First-principles data

BaZrV2O8 [P-3m1] was studied in r2SCAN meta-GGA, where its oxygen 2p occupation number per atom equals 4.9 and its VBM-referenced center of mass of the occupied O 2p partial DOS equals -1.92 eV.
Within r2SCAN meta-GGA, Ni3B [I-4] is found to have an imaginary part of the interband dielectric function at 3 eV of 11 and an imaginary part of the interband dielectric function at 5 eV of 7.6.
Within r2SCAN+rVV10, Hf3Se2 [I4/mmm] is found to have an energy of exfoliation of 31.6 meV Å⁻², a layer exfoliation energy (ΔE_exf) of 79 meV atom⁻¹, a monolayer density of states at the Fermi level of 0.27 per eV per atom, a monolayer WF of 3.95 eV and an overall nucleus-to-nucleus thickness of the 2D sheet of 5.72 Å.
The (11-20) surface of MgCdZn2Te4 [R3m] (4.4 Å film) was studied in HSE06 hybrid DFT, where its surface energy γ equals 0.21 J m⁻².
Within vdW-DF-C09, ordered Mg0.5Zn0.5Ge0.5Si0.5O3 [Cc] is found to have a m_e* of 0.38 m0.
InSbTe3 [P21/m] (at 300 K) was studied in r2SCAN+rVV10, where its size of cubic forces relative to harmonic forces in per cent for classical thermal motion equals 23, its percentage contribution of four-phonon processes to the scattering of heat-carrying phonons equals 7 and its wave-like tunneling share of κ_L in percent equals 12.
ordered TiPtNiIn0.5Al0.5 [P-4m2] (+0.5% [001] uniaxial strain) was studied in r2SCAN+rVV10, where its density of electronic states g(E) within roughly 0.2 eV on either side of the Fermi level equals 0.759 states/eV per atom.
Within r2SCAN meta-GGA, Y2GaSi [P21/m] is found to have a log-log slope of magnetic moment versus volume of -0.45 and a bulk modulus of 82.1 GPa.
Within r2SCAN+rVV10 with HSE06 band edges, a Ta substitutional on Mo in 2H-MoSe2 (at the chemical potential limit most favorable to the defect) is found to have a charge-state 0 formation energy (E_F at the VB maximum) of 0.29 eV and a charge-state -1 formation energy (E_F at the VB maximum) of 0.38 eV.
VRu2Hg [Fm-3m] (at p = 10 GPa) was studied in DFT-LDA, where its density of electronic states g(E) within roughly 0.2 eV on either side of the Fermi level equals 1.051 states/eV per atom and its mean carrier speed at the Fermi energy equals 2.749 10⁵ m/s.
Within r2SCAN shifted to the HSE06 gap, NiInPaS3 [Cmcm] is found to have a theoretical onset–gap separation (E_onset − E_gap) of 0.19 eV, a direct absorption onset at α = 10 μm⁻¹ of 1.71 eV, an absorption coefficient at 589 nm from direct transitions of 27 per μm and an ideal solar cell efficiency η (thickness L = 0.5 μm, direct absorption) of 28.1 %.
LaSc5Zn4 [P4/mmm] was studied in r2SCAN meta-GGA, where its total magnetic moment per atom equals 0.00 Bohr magnetons per atom.
a largely disordered Zn3Nb/a-Al2O3 gate stack was studied in r2SCAN with HSE06 band edges (remark: a learned potential made the glass; doubtful), where its barrier height Φ_Bp equals 4.608 eV.
Within r2SCAN+rVV10, V4MoSe9S [R3m] is found to have a spin polarisation at the Fermi level of -47 %.
LiRuNiGa [F-43m] was studied in M11-L, where its density of electronic states g(E) within roughly 0.4 eV on either side of the Fermi level equals 0.613 states/eV per atom.
ScZrRuCo [P4mm] was studied in DFT (PBEsol), where its lowest zone-center optical phonon frequency (negative if imaginary) equals 119.7 1/cm.